Computed values

## BaWO₄ in No. 141
r2SCAN meta-GGA results
net moment: 0.00 μB per atom

## LiHfIr2H6 in Fm-3m
r2SCAN meta-GGA results
net moment: 0.00 μB per atom

## ZrNiGe in F-43m, on the lattice of TiNiGe
WC results
net moment: 0.00 μB per atom

## LiPdGaGe in No. 55
r2SCAN meta-GGA results
net moment: 0.00 μB per atom

## Cs₂AgGeBr₄Cl₂ in No. 139
r2SCAN meta-GGA results
net moment: 0.00 μB per atom

## behoite (Be(OH)₂)
r2SCAN+rVV10 results
net moment: 0.00 μB per atom

## CrIr in P4/mmm
r2SCAN meta-GGA results
net moment: 0.00 μB per atom

## SrCaCdBiAs in No. 36
HSE06 hybrid DFT results
net moment: 0.00 μB per atom

## Sc2Cu2Be15 in R-3m
DFT (PBE) results
net moment: 0.00 μB per atom

## V₇W₃Si₆ in No. 189
DFT-LDA results
net moment: 0.00 μB per atom

## GeOF₂ in No. 15
r2SCAN+D4 results
net moment: 0.00 μB per atom

## Sb₂TeSe₂ in No. 160
optB86b-vdW results
net moment: 0.00 μB per atom

## Sr₂ZnBi₂ in No. 59
r2SCAN meta-GGA results
net moment: 0.00 μB per atom

## CsAgBr3 in I4/mmm
HSEsol results
net moment: 0.00 μB per atom

## Li₂ZrSi₂ in No. 139
DFT (PBE) results
net moment: 0.00 μB per atom

## CaAlSiO4F in C2/c
r2SCAN meta-GGA results
net moment: 0.00 μB per atom

## Hf₂Zr in No. 51
r2SCAN meta-GGA results
net moment: 0.00 μB per atom

## La₄Cr₃Os₃O₁₈ in No. 8
r2SCAN meta-GGA results
net moment: 0.00 μB per atom

## KCu3Se3 in Pm-3n
r2SCAN meta-GGA results
net moment: 0.00 μB per atom

## double perovskite Sr₂CoNbO₆ in No. 225
r2SCAN meta-GGA results
net moment: 0.00 μB per atom

## beta-Ti3Au in Pm-3n
r2SCAN meta-GGA results
remark: the magnetic order is undecided
net moment: 0.00 μB per atom

## SrSnGeSe₄ in No. 40
r2SCAN+rVV10 results
net moment: 0.00 μB per atom

## MgNiAs in No. 62
r2SCAN meta-GGA results
net moment: 0.00 μB per atom

## TaRu₃C in No. 221
r2SCAN meta-GGA results
net moment: 0.00 μB per atom